Formula  Symmetry  Functional  Remark  Magnetic moment [μB/formula unit]
titanium dichloride  P-3m1  rev-vdW-DF2  -  0.00
AgNaS  P4222  r2SCAN  -  0.00
Cu5MnP  P4/mmm  HSE06  another spin order may be lower  4.85
LiCoB4  Pbam  r2SCAN  the magnetic order is undecided  0.00
Al2CuAgTe4  I-42m  HSE06  -  0.00
strontium lutetium oxide  Fd-3m  r2SCAN+U  -  0.00
FeGe2TaO6  Fm-3m  PBE  another spin order may be lower  1.0
Al24RuTi7  P4/mmm  r2SCAN  -  0.00